Task: estimate the DFT-r2SCAN result for CuCdAlS3 (C2221).
Answer: computed E_g (direct) 1.49 eV

Task: estimate the r2SCAN+DMFT at 600 K with U = 6.6 eV and a fixed double counting, paramagnetic result for La4Co4Tl (Cmc21) (u: 6.6, double counting: fixed, bands: r2scan, kelvin: 600).
Answer: band gap of the paramagnetic state from DMFT 0.0 eV, largest long-time local moment (z component, paramagnetic DMFT) 0.66 μ_B and largest equal-time local moment along one axis in DMFT 1.52 μ_B

When KLiO4S (P63) is measured, the density is 2.393 g/cm³ (293 K).
Task: estimate the DFT-r2SCAN result for hexagonal KLiO4S.
Answer: E above hull 0.0 meV/atom, crystal binding energy relative to isolated atoms 4.44 eV atom⁻¹ and calculated density 2.40 g/cm^3

Task: estimate the r2SCAN+U+rVV10 result for Cl8Fe2Rh (Cm).
Answer: net spin moment 0.00 μB/atom

Q: What does r2SCAN+rVV10 give for Cs2Pb2Te3 (C2/c)?
A: The E above hull is 4 meV/atom, the crystal binding energy relative to isolated atoms is 3.02 eV atom⁻¹, the calculated density is 5.91 g/cm^3 and the DFT+SOC formation energy is -0.798 eV atom⁻¹.

Task: estimate the r2SCAN+U result for BaF2MnO4P (P21/c).
Answer: elastic constant C44 31.9 GPa, elastic constant C55 38.1 GPa, elastic constant C66 44.2 GPa, elastic constant C15 -36.7 GPa, elastic constant C25 -12.2 GPa and elastic constant C35 4.7 GPa

Task: estimate the DD-RSH-CAM result for Ca on Y's site in YF3 (P63/m) (remark: further charges may be stable).
Answer: transition level ε(0/-) measured from the VBM 3.75 eV and transition level ε(0/-) measured down from the CBM 10.54 eV

Task: estimate the DFT-r2SCAN result for the (210) surface of Y3GaC (Pm-3m) (ending in half a plane of YGa over Y2C).
Answer: mean in-plane tensile surface stress 1.0 N/m

Task: estimate the N12 result for the Co_Ru defect in LaRu4Y (F-43m) (substituted fraction x = 1/16) (remark: doubtful: it includes the strain energy of another functional's geometry).
Answer: substitution energy -0.06 eV

Q: What does r2SCAN with HSE06 band edges give for the Cl_O defect in O12TeY6 (R-3) (18f position, fractional coordinates 0.04, 0.18, 0.89, synthesis conditions most favouring the defect)?
A: The defect formation energy at mid-gap is 2.29 eV.

Q: What does HSE06 with spin–orbit coupling give for holes in ZnBe3O4 (I-42m)?
A: The S at carrier concentration 1e+18 cm⁻³ and T = 600 K is 772 μV K⁻¹, the S at carrier concentration 1e+19 cm⁻³ and T = 600 K is 573 μV K⁻¹, the S at carrier concentration 1e+20 cm⁻³ and T = 600 K is 377 μV K⁻¹ and the S at carrier concentration 1e+21 cm⁻³ and T = 600 K is 200 μV K⁻¹.

Task: estimate the DFT-r2SCAN result for HfPt2Sc (Cmcm).
Answer: interband imaginary permittivity ε″ at 0.5 eV 49, interband imaginary permittivity ε″ at 0.75 eV 42, interband imaginary permittivity ε″ at 1 eV 39, interband imaginary permittivity ε″ at 1.25 eV 33, interband imaginary permittivity ε″ at 1.5 eV 28 and interband imaginary permittivity ε″ at 2 eV 15

Q: What does PET-OMat-S (machine-learned potential) give for AsLaPdRhSb (P4/nmm) (under biaxial strain of -4.5% in the (001) plane, other dimensions fixed)?
A: The strain energy is 69.95 meV/atom and the mean in-plane normal stress in the tension-positive convention is -13.23 GPa.

Task: estimate the r2SCAN+rVV10 result for C12H22CoO6 (P-1).
Answer: mean atomic spin moment of cobalt including its induced spin density 3 μ_B

Q: What does r2SCAN+U give for Cl2Co2F5K3 (Imm2)?
A: The K 3p electron count per atom (filled states) is 6.0, the barycentre of the filled part of the K 3p band referenced to the valence band edge E_v is -11.27 eV, the Co 3d electron count per atom (filled states) is 7.2, the barycentre of the filled part of the Co 3d band referenced to the valence band edge E_v is -2.23 eV, the Cl 3p electron count per atom (filled states) is 5.7 and the barycentre of the filled part of the Cl 3p band referenced to the valence band edge E_v is -1.46 eV.

Q: What does DFT-HSE06 give for Cs2Na2HgSb2 (R-3m)?
A: The computed E_g (direct) is 1.311 eV and the directionally averaged hole effective mass (harmonic mean) is 1.315 mₑ.

Task: estimate the r2SCAN+rVV10 result for K2SnTe3 (Cmce).
Answer: electron effective mass along the c axis 0.50 mₑ, effective electron mass in the b direction 0.56 mₑ and electron effective mass along a 0.84 mₑ

Task: estimate the Boltzmann transport in two models of scattering (r2SCAN's bands fitted to HSE06's, with spin-orbit coupling) result for MgTe (P-6m2).
Answer: two-signed S(600 K) 0.0 μV K⁻¹

Task: estimate the DFT-HSE06 result for the Cl_i defect in melt-quenched amorphous yttrium-oxygen (40 at.% Y and 60 at.% O) (mean of the individual site values) (remark: this method failed its lab check; a learned potential made the glass; the carrier often lies away from the defect).
Answer: transition level ε(0/-) measured from the VBM 1.04 eV and transition level ε(0/-) measured down from the CBM 4.15 eV

Q: What does DFT-HSE06 give for BiNbO4 (P-1)?
A: The ΔH_f is -2.13 eV atom⁻¹.

Task: estimate the AM05 result for GePb9Sn2 (P3m1).
Answer: ΔH_f 0.30 eV atom⁻¹

Q: What does DFT-HSE06 give for Mg4STe3 (Pmn21)?
A: The computed VBM–CBM gap is 3.34 eV.

Task: estimate the DFT-r2SCAN result for the IrSiTi(001) surface (Pnma) (Ti termination above Si).
Answer: mean in-plane tensile surface stress 2.8 N/m

Task: estimate the DFT-r2SCAN result for Y3NiRh2 (P-3m1).
Answer: Y 4d partial density of states at the Fermi level per eV per Y atom 0.36, Ni 3d partial density of states at the Fermi level per eV per Ni atom 0.50 and Rh 4d partial density of states at the Fermi level per eV per Rh atom 0.42